DFT results

TPSS run on HfTiW4N2 in P4mm, 1 + 1 superlattice (remark: doubtful: it includes the strain energy of another functional's geometry) finished: formation energy = -0.8 eV/atom
DFT-r2SCAN run on Ba1 Bi1 F7 Mg1 in P2_1/c, absolute temperature 300 K finished: lattice thermal conductivity = 0.89 W/(m K), isotopically pure lattice thermal conductivity = 0.89 W/(m K), lattice thermal conductivity in 100 nm grains = 0.86 W/(m K), lattice thermal diffusivity = 0.36 mm²/s, isochoric heat capacity = 2.49 MJ/(m³ K), heat capacity weighted anharmonic linewidth percent of frequency = 7.7
Boltzmann equation in the hybrid HSE06, with H's mass set to 16 run on Gd2 H4 S1 in R-3m, temperature: 300, mass of: H, mass: 16.0 (remark: without scattering by spins) finished: lattice thermal conductivity along b at 300 K by the Boltzmann equation in HSE06, with one element's mass changed = 6.23 W/(m K), lattice thermal conductivity along c at 300 K by the Boltzmann equation in HSE06, with one element's mass changed = 5.29 W/(m K)
r2SCAN+rVV10 run on C1 S7 Si1 Tl6 in P1, spin polarisation off finished: density = 6.33 g/cm³, cohesive energy = 3.61 eV/atom
DFT-r2SCAN run on Sc5Pt in C2/m finished: states at the Fermi level = 0.80 per eV per atom
DFT-r2SCAN run on PdCu3 in P63/mmc finished: resistivity from phonons at 300 K (in the basal plane) = 3.035 μΩ cm, resistivity from phonons at 300 K (along c) = 2.854 μΩ cm, electron-phonon coupling constant λ = 0.124, electrons' mean free path at 300 K = 31.10 nm
HSE12 run on Hf2 Si1 in P-62m finished: density of states within about 0.2 eV of the Fermi level = 0.261 states/eV per atom, energy relative to the I4/mcm structure = 85.79 meV/atom
DFT-PBEsol run on Rb2CdGeS4 in I-4 finished: hole mass (harmonic mean over directions) = 1.010 m_e, shear modulus (Hill average) = 7.63 GPa, Young's modulus (Hill average) = 20.94 GPa, elastic constant C11 = 61.78 GPa, elastic constant C12 = 23.88 GPa